Formula, Symmetry, System, Method, Remark, Result
magnesium gold aluminum selenide Mg2AuAlSe4, No. 121, conduction electrons, r²SCAN + spin-orbit coupling, -, (S²σ/τ)_max at room temperature 1.7 ×10¹⁰ W/(m K² s); (S²σ/τ)_max at T = 600 K 4.6 ×10¹⁰ W/(m K² s); (S²σ/τ)_max at T = 900 K 8.3 ×10¹⁰ W/(m K² s)
α-SnSe, Pnma, electrons, HSE06 + spin-orbit coupling, -, (S²σ/τ)_max at room temperature 18 ×10¹⁰ W/(m K² s); (S²σ/τ)_max at T = 600 K 53 ×10¹⁰ W/(m K² s); (S²σ/τ)_max at T = 900 K 90 ×10¹⁰ W/(m K² s)
lithium gallium sulfide Li5GaS4, No. 11, conduction electrons, HSE06 + spin-orbit coupling, -, maximum S²σ/τ at room temperature for abs(S) ≥ 100 μV/K 3.6 ×10¹⁰ W/(m K² s); maximum S²σ/τ at 600 K for abs(S) ≥ 100 μV/K 13 ×10¹⁰ W/(m K² s)
yttrium zinc oxide Y2ZnO4, No. 12, conduction electrons, HSE06 + spin-orbit coupling, -, (S²σ/τ)_max at room temperature 3.0 ×10¹⁰ W/(m K² s); (S²σ/τ)_max at T = 600 K 8.2 ×10¹⁰ W/(m K² s); (S²σ/τ)_max at T = 900 K 14 ×10¹⁰ W/(m K² s)
BaPt2S3, P41212, holes, r²SCAN + spin-orbit coupling, "The undoped crystal's own electrons and holes change the coefficient by 10 μV/K or more up to 10¹⁸ per cm³ at 900 K, and the second set's often at heavier doping and lower temperature too. Those values hang on the gap, and on giving electrons and holes the same relaxation time. r2SCAN usually makes a gap too narrow", maximum S²σ/τ at room temperature for abs(S) ≥ 100 μV/K 4.8 ×10¹⁰ W/(m K² s)
molybdenum(VI) oxide (MoO3), No. 63, conduction electrons, r²SCAN + spin-orbit coupling, "The undoped crystal's own electrons and holes change the coefficient by 10 μV/K or more up to 10¹⁹ per cm³ at 600 K and up to 10²⁰ at 900 K, and the second set's often at heavier doping and lower temperature too. Those values hang on the gap, and on giving electrons and holes the same relaxation time. r2SCAN usually makes a gap too narrow. HSE06 gives these bands a gap of 1.10 eV", (S²σ/τ)_max at room temperature 8.4 ×10¹⁰ W/(m K² s); (S²σ/τ)_max at T = 600 K 22 ×10¹⁰ W/(m K² s); (S²σ/τ)_max at T = 900 K 37 ×10¹⁰ W/(m K² s)
potassium yttrium pentafluoride (K2YF5), No. 62, conduction electrons, HSE06 + spin-orbit coupling, -, (S²σ/τ)_max at room temperature 3.1 ×10¹⁰ W/(m K² s)
lithium palladium fluoride Li2PdF6, No. 136, p-type carriers, HSE06 + spin-orbit coupling, "The holes are so heavy that they may hop rather than move in bands, which the calculation assumes", (S²σ/τ)_max at room temperature 11 ×10¹⁰ W/(m K² s); (S²σ/τ)_max at T = 600 K 11 ×10¹⁰ W/(m K² s); (S²σ/τ)_max at T = 900 K 9.1 ×10¹⁰ W/(m K² s)
AlGeP, No. 156, conduction electrons, HSE06 + spin-orbit coupling, -, (S²σ/τ)_max at room temperature 14 ×10¹⁰ W/(m K² s); (S²σ/τ)_max at T = 600 K 40 ×10¹⁰ W/(m K² s); (S²σ/τ)_max at T = 900 K 80 ×10¹⁰ W/(m K² s)
calcium nickel oxide CaNiO3, No. 186, conduction electrons, r²SCAN+U + spin-orbit coupling, -, (S²σ/τ)_max at room temperature 26 ×10¹⁰ W/(m K² s); (S²σ/τ)_max at T = 600 K 36 ×10¹⁰ W/(m K² s); (S²σ/τ)_max at T = 900 K 36 ×10¹⁰ W/(m K² s)
ErBi2O4Cl, No. 123, p-type carriers, r²SCAN + spin-orbit coupling, -, (S²σ/τ)_max at room temperature 13 ×10¹⁰ W/(m K² s); (S²σ/τ)_max at T = 600 K 37 ×10¹⁰ W/(m K² s); (S²σ/τ)_max at T = 900 K 54 ×10¹⁰ W/(m K² s)
Cu2CdGeSe2S2, No. 5, p-type carriers, HSE06 + spin-orbit coupling, -, maximum S²σ/τ at room temperature for abs(S) ≥ 100 μV/K 12 ×10¹⁰ W/(m K² s)